Computed values

Q: What does r²SCAN give for orthorhombic Be4Pt5Ca2 (Fmmm, no. 69)?
A: The bare intraband plasma frequency ħω_p is 4.10 eV, the lowest of the three principal unscreened plasma energies is 2.17 eV, the lowest plasmon frequency is 13.25 eV, the −Re(ε)/Im(ε) at a wavelength of 633 nm is 0.67, the percentage of solar radiation absorbed by an opaque slab is 35 % and the luminous transmittance of a 10 nm thick film is 31 %.

Task: estimate the r²SCAN result for tetragonal FeMnScSi2 (I-4m2, no. 119).
Answer: bare intraband plasma frequency ħω_p 3.62 eV, lowest of the three principal unscreened plasma energies 3.16 eV, lowest plasmon frequency 18.37 eV, −Re(ε)/Im(ε) at a wavelength of 633 nm 0.01, percentage of solar radiation absorbed by an opaque slab 45 % and luminous transmittance of a 10 nm thick film 28 %

Task: estimate the r²SCAN result for hexagonal Rh3EuB2 (P6/mmm, no. 191).
Answer: bare intraband plasma frequency ħω_p 3.30 eV, lowest of the three principal unscreened plasma energies 2.81 eV, lowest plasmon frequency 12.95 eV, −Re(ε)/Im(ε) at a wavelength of 633 nm 0.02, percentage of solar radiation absorbed by an opaque slab 47 % and luminous transmittance of a 10 nm thick film 27 %

Task: estimate the r²SCAN result for tetragonal In2AgPt2 (P4/mbm, no. 127).
Answer: bare intraband plasma frequency ħω_p 6.12 eV, lowest of the three principal unscreened plasma energies 5.49 eV, lowest plasmon frequency 10.35 eV, −Re(ε)/Im(ε) at a wavelength of 633 nm 0.47, percentage of solar radiation absorbed by an opaque slab 35 % and luminous transmittance of a 10 nm thick film 26 %

Q: What does r²SCAN give for Mg2Au3Bi (P4/mmm)?
A: The bare intraband plasma frequency ħω_p is 6.95 eV, the lowest of the three principal unscreened plasma energies is 6.36 eV, the lowest plasmon frequency is 10.44 eV, the −Re(ε)/Im(ε) at a wavelength of 633 nm is 0.91, the percentage of solar radiation absorbed by an opaque slab is 26 % and the luminous transmittance of a 10 nm thick film is 19 %.

Task: estimate the r²SCAN result for rhombohedral HfMgP2 (R-3m, no. 166).
Answer: bare intraband plasma frequency ħω_p 2.33 eV, lowest of the three principal unscreened plasma energies 2.05 eV, lowest plasmon frequency 0.59 eV, extent of the optically clear region above the plasmon energy 0.61 eV, percentage of solar radiation absorbed by an opaque slab 57 % and luminous transmittance of a 10 nm thick film 32 %

Task: estimate the r²SCAN result for orthorhombic SnGdGe (Cmcm, no. 63).
Answer: bare intraband plasma frequency ħω_p 4.90 eV, lowest of the three principal unscreened plasma energies 2.59 eV, lowest plasmon frequency 14.46 eV, −Re(ε)/Im(ε) at a wavelength of 633 nm 0.06, percentage of solar radiation absorbed by an opaque slab 42 % and luminous transmittance of a 10 nm thick film 29 %

Task: estimate the r²SCAN result for monoclinic Sc4PTeSe2 (P2/m, no. 10).
Answer: bare intraband plasma frequency ħω_p 3.45 eV, lowest of the three principal unscreened plasma energies 2.57 eV, lowest plasmon frequency 17.86 eV, percentage of solar radiation absorbed by an opaque slab 57 %, luminous transmittance of a 10 nm thick film 58 % and energy width ΔE of the hyperbolic window 0.54 eV